DFT results

As2GaIn3Sb2 (Cm, No. 8) / HISS+SOC / calculated band-gap energy: 0.25 eV
F-43m ScPtSb(110) on P63/mmc MoTe2(0001) / r2SCAN+rVV10 with HSE06 band edges / valence-band edge of ScPtSb above that of MoTe2: 1.08 eV / conduction-band edge of ScPtSb above that of MoTe2: 0.649 eV
Y2Se3 (yttrium sesquiselenide) (Fddd, No. 70), Y vacancy defect, 16g position, fractional coordinates 0.12, 0.12, 0.38, growth environment where the defect forms most readily / r2SCAN+rVV10 with HSE06 band edges (remark: further charges may be stable) / formation energy at the VBM for charge state +1: 2.50 eV / formation energy at the VBM for charge state -1: 3.90 eV / formation energy at the VBM for charge state -2: 4.65 eV / formation energy at the VBM for charge state -3: 5.71 eV
N3TiZr2 (Immm, No. 71) / r²SCAN / E_f: -1.89 eV per atom
MgLi2SnTe4 (I-4), at 1 GPa / MVS / calculated band-gap energy: 2.05 eV
Sc2ZnS (Cmcm) / r²SCAN / modulus of rigidity (G): 51 GPa / E-modulus: 130 GPa
Na3LaPu2Te6 (C2/m) / r2SCAN+rVV10 / effective density of states for holes at T = 300 K: 6.3e+18 per cm³ / E(VB) − E(VB−1) in the spin channel of the valence-band maximum: 0.32 eV / energy offset to the valence-band maximum of the other spin channel: 0.79 eV
MnNiSTe (R3m, No. 160) / r2SCAN+rVV10 / phonon cut-off frequency ν_max: 343 1/cm / mean phonon frequency: 175 1/cm / Debye characteristic temperature from the first moment of the phonon spectrum: 336 K / largest frequency gap in the phonon band structure: 56 1/cm / energy of zero-point lattice vibrations: 32.6 meV atom⁻¹ / cv at 298 K: 0.340 kJ/(kg K)
CdHg3SSe2Te (Cm, No. 8) / vdW-DF3-opt1 / E_f: -0.22 eV per atom
Ni9S2Sn2 (I-4m2, No. 119) / HSE / calculated band-gap energy: 0.00 eV
BaBiF7 (P21/c) / r²SCAN / E_hull: 19 meV atom⁻¹ / cohesive energy per atom: 3.97 eV per atom / ρ: 5.75 g/cm3 / ΔEf with SOC: -2.747 eV per atom
GeRu2Ti (Fm-3m, No. 225) / MACE-MPA-0 (machine-learned potential) / lowest zone-center optical phonon frequency (negative if imaginary): 212.6 1/cm
CaMg2Al2N4 (Cm) / HSE / lattice constant a: 11.28 angstrom / b lattice parameter: 3.261 angstrom / lattice constant c: 8.019 angstrom / ρ: 3.075 g/cm3 / average nearest-neighbor distance: 1.992 angstrom / average bond length from Ca to its 6 closest atoms: 2.603 angstrom
MoNb (Fd-3m, No. 227) / r²SCAN / mean atomic volume: 16.6 Å3/atom
ordered Mg0.375Cd0.625Se2 (R-3, No. 148), temperature: 600, bands: hse06, carriers: holes, doping: 19 / phonons at Γ and the response to a field (r2SCAN+rVV10) / static dielectric constant used in AMSET: 13.2 / effective polar optical phonon energy: 21 meV
Ni5SeZn (P4/mmm, No. 123) / r²SCAN (remark: metallic, and in good metals electrons carry most of the heat) / carrier thermal conductivity LσT at 300 K calculated with PBEsol: 27 W m-1 K-1 / bulk/shear modulus ratio: 2.50 / longitudinal elastic wave velocity (vl): 5.54 km s⁻¹ / transverse acoustic velocity: 2.83 km s⁻¹ / mean acoustic wave velocity: 3.17 km s⁻¹ / Debye temp.: 412 K / lower limit of lattice thermal conductivity: 1.2 W m-1 K-1
CuF6Rh (R-3, No. 148) / r²SCAN / mean atomic volume: 11.4 Å3/atom
B4Cr3 (Immm, No. 71) / vdW-DF2 / spin magnetic moment μS on the chromium atom: 0.00 μ_B
AlLiNbOs (F-43m, No. 216) / r²SCAN / real permittivity ε′ at 633 nm: 5.0 / optical dielectric constant (imaginary part, 633 nm): 18
film of orthorhombic SrGd2O4(100) on monoclinic Y2SiO5(10-1) / r2SCAN+rVV10 with HSE06 band edges (remark: 4f levels left out) / valence-band edge of SrGd2O4 above that of Y2SiO5: 1.59 eV / conduction-band edge of SrGd2O4 above that of Y2SiO5: 0.12 eV
smithsonite (zinc(II) carbonate), Zn vacancy defect / r2SCAN with HSE06 band edges (remark: further charges may be stable) / E(-/2-) - E_VBM: 1.62 eV / E_CBM - E(-/2-): 4.21 eV
C10H16N2S2 (C2/c, No. 15) / r2SCAN+rVV10 / bulk/shear modulus ratio: 2.69 / longitudinal elastic wave velocity (vl): 3.86 km s⁻¹ / transverse acoustic velocity: 1.93 km s⁻¹ / mean acoustic wave velocity: 2.16 km s⁻¹ / Debye temp.: 312 K / lower limit of lattice thermal conductivity: 1.0 W m-1 K-1
NaSr2YSe4 (P2/m) / r2SCAN+rVV10 / mean atomic volume: 27.5 Å3/atom
La3Pd4Si4 (Immm, No. 71) / r²SCAN / E_f: -0.98 eV per atom